Calculated properties

crystal; symmetry; case; theory; result; experimental value
Cd3S2Se; Immm; at 1 GPa; rSCAN; calculated minimum direct band gap 0.276 eV; -
Zn2TeSe; P3m1; -; HSE06 + spin-orbit coupling; "Seebeck coefficient Sa of the undoped material at 600 K -265 μV/K; Seebeck coefficient Sa of the undoped material at 900 K -206 μV/K; intrinsic c-axis thermopower at 600 K -1000 μV/K; intrinsic c-axis thermopower at 900 K -701 μV/K"; -
orthorhombic Hg6Pb2SSe4Te3; Fmm2; -; DFT-PBEsol; calculated minimum direct band gap 0.295 eV; -
trigonal Cl6Na2V; P-3; -; r²SCAN+rVV10; "shear modulus 6 GPa; modulus of elasticity in tension 16 GPa"; -
Cs3P6N11; P4132; at 600 K; DFT-r2SCAN; "phonon frequency at 50% of cumulative κ_lat (grain size 100 nm) 175 cm-1; phonon frequency at 90% of cumulative κ_lat (grain size 100 nm) 751 cm-1"; -
monoclinic Au2Sb2Sr3; C2/m; -; r²SCAN+rVV10; "average atomic basin volume of strontium from Bader analysis 20.2 Å³; average atomic basin volume of gold from Bader analysis 30.4 Å³; average atomic basin volume of antimony from Bader analysis 43.9 Å³"; -
orthorhombic Ge2HfO8Ti; Imm2; neutral O vacancy (site 2 of 4), calculated in a cell of 24 atoms; DFT-r2SCAN; "calculated largest gap near EF 1.161 eV; calculated gap between the highest occupied and lowest unoccupied levels 1.161 eV"; -
orthorhombic Al2O3S5W2; Imm2; -; DFT-r2SCAN; "density 5.668 g/cm^3; average nearest-neighbor distance 2.045 Å; unit-cell edge length a 6.290 Å; cell length b 8.500 Å; lattice parameter c 6.904 Å; average nearest-neighbor distance around O (CN = 3) 2.004 Å"; -
orthorhombic CoPd2Se2; Ibam; -; DFT-r2SCAN; ρλ product along the least favorable axis 30.9 ×10⁻¹⁶ Ω m²; -
WxMo1−xS2 (x = 0.5); P6_3/mmc; random alloy; r²SCAN+rVV10; heat of formation -0.96 eV atom⁻¹; -
hexagonal SZn; P6_3mc; -; DFT-r2SCAN; "unit-cell edge length a 3.810 Å; lattice parameter c 43.58 Å; density 4.134 g/cm^3; average nearest-neighbor distance 2.333 Å; d_min(S–first shell) 2.333 Å; distance from sulfur to the furthest atom in its first coordination sphere 2.337 Å"; SZn (wurtzite, P63mc): density 4.0859 g/cm³ (298 K, X-ray diffraction)
Al5Sn3; P4/mmm; -; DFT-r2SCAN; V/N 20.4 Å3/atom; -
Rb3MnH5; I4/mcm; -; DFT-r2SCAN; "average atomic basin volume of rubidium from Bader analysis 29.7 Å³; average atomic basin volume of manganese from Bader analysis 18.4 Å³; average atomic basin volume of hydrogen from Bader analysis 16.2 Å³"; -
tetragonal Na2Np2O7Rb; I4/mmm; -; DFT-r2SCAN; magnetization 0.064 T; -
ZrTi2Ir2In3; Amm2; -; DFT-r2SCAN; "bandwidth of hyperbolic dispersion 0.00 eV; average interband ε₂ between 800 and 2500 nm 51"; -
CaSiN2; Pbca; -; DFT-r2SCAN; heat of formation -1.43 eV atom⁻¹; -